Calculated properties

We ran r²SCAN on Fr2Al2As2O7 [Imm2] and found that its average electron effective mass is 0.88 m_e.
We ran r²SCAN+rVV10 on NaTlAc2Te4 [P2/m] and found that its average electron effective mass is 0.53 m_e.
When Cu2HgSiTe2Se2 [Fmm2] is calculated with r²SCAN+rVV10, the average electron effective mass is 0.14 m_e.
When W2MoSe4Te2 [P3m1] (-0.75% biaxial strain in the (0001) plane) is calculated with HSE06+D3, the average electron effective mass is 0.44 m_e.
We ran r²SCAN on Li7Sr2CuN4 [Imm2] and found that its average electron effective mass is 0.38 m_e.
When C12H10Cl2N2Zn [P-1] is calculated with r²SCAN+rVV10, the average electron effective mass is 5.10 m_e.
We ran GGA-PBEsol on Cd3PbSTe3 [P3m1] and found that its average electron effective mass is 0.26 m_e.
We ran r²SCAN on AgCuVO4 [I-4] and found that its average electron effective mass is 2.00 m_e.
When NdBiI6 [C2] is calculated with r²SCAN+rVV10, the average electron effective mass is 1.10 m_e.
We ran r²SCAN on Na2CrO4·4H2O [P21/c] and found that its average electron effective mass is 41.00 m_e.
We ran r²SCAN on RbCu3O2 [P-3m1] and found that its average electron effective mass is 1.30 m_e.
When Ca3Zr2TiN6 [C2/m] is calculated with r²SCAN (remark: doubtful), the average electron effective mass is 0.31 m_e.
We ran GGA-PBEsol on Ba3SrLi3AgAs4 [Cm] (remark: doubtful) and found that its average electron effective mass is 0.38 m_e.
When Mg2RuH6 [Fm-3m] is calculated with r²SCAN, the average electron effective mass is 0.69 m_e.
When LiNaAl2Se4 [I-42m] is calculated with HSE, the average electron effective mass is 0.23 m_e.
We ran r²SCAN on NaAlSiS4 [Cmcm] and found that its average electron effective mass is 0.42 m_e.